Task: estimate the r2SCAN result for ScCoSi3 (Cmmm).
Answer: volume of the unit cell 301.0 Å³ and number of atoms in the cell 20